formula, symmetry, theory, remark, result
barium triselenide, P4̄2₁m, HSE06 with spin–orbit coupling, -, intrinsic S at 900 K -600 uV/K
La₃BO₃N₂, Pnma, r²SCAN with spin–orbit coupling, -, intrinsic S at 900 K -633 uV/K
rhombohedral bismuth(III) telluride, R3̄m, r²SCAN with spin–orbit coupling, "The undoped crystal's own electrons and holes change the coefficient by 10 μV/K or more up to 10¹⁹ per cm³ at 300 K, up to 10²⁰ at 600 K and up to 10²⁰ at 900 K, and the second set's often at heavier doping and lower temperature too. Those values hang on the gap, and on giving electrons and holes the same relaxation time. r2SCAN usually makes a gap too narrow. HSE06 gives these bands a gap of 0.09 eV", intrinsic S at room temperature 33 uV/K; intrinsic S at 600 K 13 uV/K
cesium uranyl bromide, P2₁/c, r²SCAN with spin–orbit coupling, "The holes are so heavy that they may hop rather than move in bands, which the calculation assumes", intrinsic S at 900 K 1052 uV/K
PbSnTe₂, P4/mmm, HSE06 with spin–orbit coupling, -, Seebeck coefficient along a at zero doping and T = 300 K 11 uV/K; Seebeck coefficient along a at zero doping and T = 600 K 4 uV/K; Seebeck coefficient along a at zero doping and T = 900 K 21 uV/K; undoped c-axis Seebeck coefficient at room temperature -11 uV/K; undoped c-axis Seebeck coefficient at 600 K 7 uV/K; undoped c-axis Seebeck coefficient at 900 K 28 uV/K
YBiS₃, P2₁/m, HSE06 with spin–orbit coupling, -, "undoped Seebeck coefficient along the best-conducting direction at 900 K -494 uV/K; S (undoped, second-best conducting axis, 900 K) 489 uV/K; intrinsic Seebeck coefficient along the least conductive principal axis at 900 K 1029 uV/K"
Ca₅As₃F, I4/mcm, r²SCAN with spin–orbit coupling, -, Seebeck coefficient along a at zero doping and T = 600 K 237 uV/K; Seebeck coefficient along a at zero doping and T = 900 K 162 uV/K; undoped c-axis Seebeck coefficient at 600 K -634 uV/K; undoped c-axis Seebeck coefficient at 900 K -508 uV/K
indium triphosphide, R3̄m, r²SCAN with spin–orbit coupling, "The undoped crystal's own electrons and holes change the coefficient by 10 μV/K or more up to 10²¹ per cm³ at 300 K, up to 10²¹ at 600 K and up to 10²¹ at 900 K, and the second set's often at heavier doping and lower temperature too. Those values hang on the overlap, and on giving electrons and holes the same relaxation time. r2SCAN can close a real gap. HSE06 gives these bands no gap", intrinsic S at room temperature 13 uV/K; intrinsic S at 600 K 23 uV/K; intrinsic S at 900 K 27 uV/K